First-principles data

tetragonal YCuP [I4₁md], calcium substituting for yttrium (Ca_Y), 1 in 10 | r²SCAN | lattice constant a 3.929 Å | lattice constant c 13.68 Å | mean distance from the doped site to its 12 nearest neighbours 3.028 Å | change in volume per atom 0.414 %
orthorhombic Sr₂MgSbAs [Cmc2₁] | r²SCAN+rVV10 | rms displacement at 298 K (Sb, a) 0.091 Å | rms displacement at 298 K (Sb, b) 0.101 Å | rms displacement at 298 K (Sb, c) 0.094 Å | rms displacement at 298 K (As, a) 0.088 Å | rms displacement at 298 K (As, b) 0.104 Å | rms displacement at 298 K (As, c) 0.114 Å
hexagonal Sc₃AgAl₃Ge₂(101̄0) [P6̄2m], 11.7 Å film | vdW-DF3-opt2 | work function 3.58 eV
tetragonal W₃Mo₄Cr [P4/mmm] | r²SCAN | hydrostatic bulk modulus 261 GPa
monoclinic LaAsO₃ [P2₁/m] | r²SCAN | bulk modulus 107 GPa
orthorhombic YAl [Cmcm] | r²SCAN | elastic constant (C11) 75.0 GPa | elastic constant (C12) 45.4 GPa | elastic constant (C13) 56.0 GPa | elastic constant (C22) 136 GPa | elastic constant (C23) 30.3 GPa | elastic constant (C33) 110 GPa
In5P4Sb [I-4m2] | HSE12 | calculated smallest direct gap 0.962 eV
tetragonal ordered Hg₀.₅Cd₀.₅S [I4̄2d] | r²SCAN+rVV10 | density 6.20 g/cm³ | energy above competing phases 26 meV/atom | cohesive energy 2.53 eV/atom
Ba5AlI5 [C2/m] | r²SCAN+rVV10 | energy of formation -1.47 eV/atom
orthorhombic Cr₂IrB₂ [Immm] | r²SCAN | resistivity times mean free path along worst axis 20.7 ×10⁻¹⁶ Ω m²
tetragonal Ba₄BiSbO [I4mm], n-type carriers | r²SCAN + SOC (remark: The undoped crystal's own electrons and holes change the coefficient by 10 μV/K or more up to 10¹⁸ per cm³ at 900 K, and the second set's often at heavier doping and lower temperature too. Those values hang on the gap, and on giving electrons and holes the same relaxation time. r2SCAN usually makes a gap too narrow. HSE06 gives these bands a gap of 0.70 eV) | Seebeck coefficient at 900 K (doping 1e+18 per cm³) -207 μV/K | Seebeck coefficient at 900 K (doping 1e+19 per cm³) -305 μV/K | Seebeck coefficient at 900 K (doping 1e+20 per cm³) -159 μV/K | Seebeck coefficient at 900 K (doping 1e+21 per cm³) -95 μV/K
orthorhombic Cs₄NiPdBiP₃ [Amm2] | r²SCAN | bulk modulus 18 GPa
rhombohedral InGa₄N₂As₃ [R3m] | PBEsol | lowest optical phonon at the zone centre (negative if imaginary) 39.93 cm⁻¹
monoclinic strontium carbide | PBEsol | lowest optical phonon at the zone centre (negative if imaginary) 54.63 cm⁻¹
rhombohedral ScBr₃ (scandium bromide) [R3̄] | r²SCAN+rVV10 | bulk modulus 16 GPa
tetragonal ErFe₂Si₂ [I4/mmm] | r²SCAN | Curie temperature without 4f moments 972 K | mean field temperature without 4f moments 1630 K | Curie Weiss temperature without 4f moments 1630 K | magnon bandwidth 735 meV | spin wave stiffness 357 meV Å² | exchange stiffness 9.3 pJ/m
TiN(001)/Ta₂Si(101) (CuAl2 structure) interface | r²SCAN+rVV10 | work of separation 3.02 J/m² | work of adhesion (at most twice the metal's surface energy) 3.02 J/m² | contact angle 46 degrees | spacing 2.00 Å
Ba8Zr3Sb4O24 [I4/mmm] | r²SCAN | rms displacement along one axis at 298 K (Ba) 0.079 Å | rms displacement along one axis at 298 K (Zr) 0.055 Å | rms displacement along one axis at 298 K (Sb) 0.052 Å | rms displacement along one axis at 298 K (O) 0.087 Å
monoclinic NaLaCoWO₆ [P2₁] | r²SCAN+U and HSE06 | elastic constant (C46) -0.9 GPa
amorphous Al₀.₅Ta₀.₅O₁.₄₅N₀.₃₆/InP insulator-semiconductor interface | r²SCAN with hybrid band edges (remark: a learned potential made the glass; this method failed its lab check) | electron barrier 1.819 eV | hole barrier 1.62 eV
tetragonal RbKGa₃ [I4/mmm] | r²SCAN | field gradient Vzz (Rb) 2.20 ×10²¹ V/m² | field gradient's asymmetry (Rb) 0.00 | quadrupole coupling size (Rb) 7.11 MHz | highest NQR line (Rb) 3.55 MHz | field gradient Vzz (K) 0.125 ×10²¹ V/m² | field gradient's asymmetry (K) 0.00
tetragonal ordered Cd₀.₅Zn₀.₅F₂ [I4₁/a] | r²SCAN | mean Bader basin volume (Cd) 13.2 Å³ | mean Bader basin volume (Zn) 9.5 Å³ | mean Bader basin volume (F) 12.8 Å³
orthorhombic La₃Cu₃Al₈ [Immm] | r²SCAN | interband ε2 (0.5 eV) 49 | interband ε2 (0.75 eV) 43 | interband ε2 (1 eV) 34 | interband ε2 (1.25 eV) 33 | interband ε2 (1.5 eV) 29 | interband ε2 (2 eV) 28
cubic Cs₃SO₄F [P4̄3m] | SevenNet-l3i5 (machine-learned potential) | lowest optical phonon at the zone centre (negative if imaginary) 22.83 cm⁻¹
amorphous Ge₁₉Te₈₁ | r²SCAN with HSE06's shift (remark: a learned potential made the glass) | refractive index at 1550 nm 4.640
trigonal Zr₈Sn₄CN₃ [P3̄m1] | r²SCAN | plasma frequency 4.91 eV | rms Fermi velocity 6.59 ×10⁵ m/s | resistivity times mean free path 14.3 ×10⁻¹⁶ Ω m² | lowest plasma frequency 2.31 eV | highest plasma frequency 5.78 eV | resistivity times mean free path along best axis 10.5 ×10⁻¹⁶ Ω m²
C14 Laves phase BaMg₂ | r²SCAN | mean phonon frequency (Ba) 62 cm-1 | mean phonon frequency (Mg) 151 cm-1
tetragonal ScMgRh₅P₂ [P4/mmm] | r²SCAN | electrons per atom (filled shells, Sc 3d) 1.7 | band centre from the Fermi level (filled shells, Sc 3d) -2.83 eV | electrons per atom (filled shells, Rh 4d) 8.4 | band centre from the Fermi level (filled shells, Rh 4d) -2.73 eV | electrons per atom (filled shells, P 3p) 3.5 | band centre from the Fermi level (filled shells, P 3p) -5.47 eV
monoclinic Y₂Ag₂TeSe₃ [Cm] | HSE06 + SOC | undoped conductivity over relaxation time (best conducting, 900 K) 0.00052 ×10¹⁸ per Ω m s | undoped conductivity over relaxation time (second, 900 K) 0.00042 ×10¹⁸ per Ω m s | undoped conductivity over relaxation time (third, 900 K) 0.00025 ×10¹⁸ per Ω m s
orthorhombic BaCaMgAsP [Cmc2₁] | r²SCAN+rVV10 and r²SCAN | largest longitudinal e 0.74 C/m² | largest longitudinal d 21.8 pC/N | largest shear d 30.8 pC/N | size of hydrostatic d 7.7 pC/N | largest longitudinal g 121 mV m/N | largest thickness coupling k2 6.2 %
SrPd3Al2 [P6/mmm] | r²SCAN | reflectance (450 nm) 54 % | reflectance (550 nm) 70 % | reflectance (633 nm) 74 % | reflectance (650 nm) 74 %
triclinic Fe₃Co [P1̄] | r²SCAN | field gradient Vzz (Co) 1.05 ×10²¹ V/m² | field gradient's asymmetry (Co) 0.63 | quadrupole coupling size (Co) 10.7 MHz | highest NQR line (Co) 2.19 MHz